Simulation summary

Q: What does r2SCAN+rVV10 give for cesium oxide (0001)/tin dioxide (101)?
A: The work of separation is 0.773 J/m², the shortest distance across is 2.93 Å and the interface dipole is -3.74 eV.

Q: What does r2SCAN give for trigonal ScGeIO6 (P312, #149) (on the lattice of ScPbIO6)?
A: The lowest optical phonon at the zone centre (negative if imaginary) is -173.8 cm⁻¹.

Q: What does r2SCAN+rVV10 give for hexagonal SrPt3Bi3 (P6_3/m, #176)?
A: The theoretical band gap is 0.0 eV.

Q: What does r2SCAN give for orthorhombic ScGaS3 (Pnma, #62)?
A: The mean Bader charge (Sc) is 1.88 e, the mean Bader charge (Ga) is 1.30 e and the mean Bader charge (S) is -1.06 e.